First-principles data

Crystal, Symmetry, Functional, Result
TaNb₄Ru₅, No. 83, PET-OMAD-S (machine-learned potential), conventional cell volume (10 atoms) 155.3 Å³
Al₂SiO₅, No. 15, DFT-PBEsol, volume of the conventional unit cell (Z = 4) 272.6 Å³
cadmium telluromolybdate, No. 113, DFT (r2SCAN), volume of the conventional unit cell 255.1 Å³; number of formula units Z 2; volume per atom 14.17 Å³
Cs₂SnIBr₅, No. 107, r2SCAN+rVV10, cell volume (Z = 2) 657.0 Å³
Cd₂PCl₂, No. 12, DFT (LDA), unit-cell volume (20 atoms) 456.0 Å³
CrP2Se6, R3, r2SCAN+rVV10, unit cell volume (hexagonal axes) 655.3 Å³; number of formula units Z 3
SrAu₂SnSe₄, No. 20, DFT (r2SCAN), unit cell volume 884.5 Å³; number of atoms in the cell 32
TlPb2SbO4, Pmn21, r2SCAN+rVV10, volume of the unit cell 306.9 Å³; number of formula units Z 2